Computed values

Crystal & Space group & Case & Functional & Remark & Result \\
\hline
C8H6BrN3O2 & P-1 & at 4 GPa & rVV10 & - & computed band gap 2.26 eV \\
Cu2ZnGeSe2S2 & Fmm2 & holes & r2SCAN + spin-orbit coupling & The undoped crystal's own electrons and holes change the coefficient by 10 μV/K or more up to 10¹⁸ per cm³ at 600 K and up to 10¹⁹ at 900 K, and the second set's often at heavier doping and lower temperature too. Those values, of which some even have their sign reversed, hang on the gap, and on giving electrons and holes the same relaxation time. r2SCAN usually makes a gap too narrow. HSE06 gives these bands a gap of 1.13 eV & Seebeck coefficient at 900 K (doping 1e+18 per cm³) -109 μV/K; Seebeck coefficient at 900 K (doping 1e+19 per cm³) 192 μV/K; Seebeck coefficient at 900 K (doping 1e+20 per cm³) 323 μV/K; Seebeck coefficient at 900 K (doping 1e+21 per cm³) 170 μV/K \\
Ti5Co6Cu & Immm & - & r2SCAN meta-GGA & - & nearest neighbours (Ti–Co) 2.49 Å; nearest neighbours (Co–Cu) 2.60 Å \\
InGa4As5 & I-4 & - & r2SCAN meta-GGA & - & energy of formation -0.44 eV/atom \\
Fm-3m Cu(100) on Pnma Sr2Ge(100), fit 3 & - & - & r2SCAN+rVV10 & - & shortest distance across 2.45 Å; interface dipole 2.73 eV \\
MnMo2O8 & P-1 & at 300 K & r2SCAN+U+rVV10 & - & median speed (heat carriers along the worst direction) 1.2 km/s; median lifetime (heat carriers along the worst direction) 13 ps \\
Ni3Cu & Pnma & - & r2SCAN meta-GGA & - & resistivity times mean free path along worst axis 10.6 ×10⁻¹⁶ Ω m²; spin polarisation of current 75 % \\
3C-SiC(110) contacted by RhO2 & - & - & r2SCAN meta-GGA & - & interface energy -7.26 J/m² \\
CuOs2F12 & P-1 & - & r2SCAN+U+rVV10 & - & energy above hull 0.0 meV/atom; density 5.91 g/cm³; formation energy with spin-orbit coupling -1.957 eV/atom \\
Ho7PtI12 & R-3 & - & r2SCAN+rVV10 & - & elastic constant (C15) -1.3 GPa \\
Sc2C (discandium carbide) & Fd-3m & - & MS-PBEl & - & computed band gap 0.00 eV \\
Ag3AuSe2 & I4_132 & - & r2SCAN meta-GGA & - & electrons per atom (filled shells, Ag 4d) 9.9; band centre from the valence band top (filled shells, Ag 4d) -3.83 eV; electrons per atom (filled shells, Au 5d) 9.6; band centre from the valence band top (filled shells, Au 5d) -3.96 eV; electrons per atom (filled shells, Se 4p) 4.8; band centre from the valence band top (filled shells, Se 4p) -3.17 eV \\